- gahnite (Al2ZnO4): r²SCAN unit cell volume 527.6 Å³, number of atoms in the cell 56
- zirconium boride ZrB (Pnma, orthorhombic): GGA-PBE unit cell volume (Z = 4) 108.5 Å³, volume per atom 13.56 Å³
- Cs2Sb2SeTe3 (P1): r²SCAN unit cell volume 371.8 Å³, number of formula units Z 1
- Ga3V3N8 (P-6): GGA-PBE unit cell volume (Z = 1) 185.4 Å³, volume per atom 13.25 Å³
- WTi8 (I4/mmm): PET-OMat-S (machine-learned potential) unit cell volume (18 atoms) 308.2 Å³, volume per atom 17.12 Å³
- Ga2Al2SbAs3 (Pmm2, orthorhombic): MACE-MPA-0+D3(BJ) (machine-learned potential) unit cell volume 193.2 Å³, number of formula units Z 1
- MgSeO4·2H2O (R3, rhombohedral): r²SCAN unit cell volume (hexagonal axes) 2123 Å³, number of formula units Z 18
- L21 SnFe2Ti: PET-OMAD-S (machine-learned potential) unit cell volume 211.7 Å³, number of formula units Z 4
- zirconium oxide ZrO2 (Pbcn, orthorhombic): PET-OMat-S (machine-learned potential) unit cell volume 152.9 Å³, number of formula units Z 4, volume per atom 12.74 Å³
- C12H4F4At2O2 (P-1, triclinic): optPBE-vdW unit cell volume 347.6 Å³, number of atoms in the cell 24
- MgSn3 (P63/mmc): GGA-PBEsol unit cell volume 202.6 Å³, number of formula units Z 2, volume per atom 25.33 Å³
- Ba3PBi (P-6m2, hexagonal): r²SCAN unit cell volume (Z = 1) 248.6 Å³
- intermetallic Ca3Zn (Pm-3m, cubic): PBEsol+D3(BJ) unit cell volume (4 atoms) 116.2 Å³
- sodium copper uranium sulfide NaCuUS4 (P21/m, monoclinic): r²SCAN unit cell volume (14 atoms) 291.1 Å³
- ordered In1.5Al0.5AuSb3 (C222, orthorhombic): SevenNet-0 (machine-learned potential) unit cell volume (24 atoms) 805.6 Å³
- W4V8Zr4C5N3 (Fmm2, orthorhombic): r²SCAN unit cell volume (Z = 4) 1168 Å³
- intermetallic Cs2PdPb6 (P-62m, hexagonal): r2SCAN+rVV10 unit cell volume 343.6 Å³, number of formula units Z 1
- cesium titanium tungsten chloride Cs2TiWCl6 (P-3m1, trigonal): PET-MAD-S 1.6 (machine-learned potential) unit cell volume 266.4 Å³, number of formula units Z 1, volume per atom 26.64 Å³
- ruthenium nickel silicide RuNiSi (F-43m, cubic): LDA unit cell volume (Z = 4) 158.6 Å³
- SiSCl2 (C2/m, monoclinic): r2SCAN+D4 unit cell volume (16 atoms) 431.5 Å³
- LaSrKTeO6 (F-43m, cubic): SevenNet-0 (machine-learned potential) unit cell volume (40 atoms) 619.9 Å³
- indium tin telluride InSnTe3 (P-31m, trigonal): rVV10 unit cell volume (10 atoms) 355.3 Å³
- barium nickel fluoride BaNiF5 (Immm, orthorhombic): r2SCAN+U unit cell volume (14 atoms) 188.3 Å³
- Cs2GeSe3 (C2/m, monoclinic): r2SCAN+rVV10 unit cell volume (Z = 4) 887.0 Å³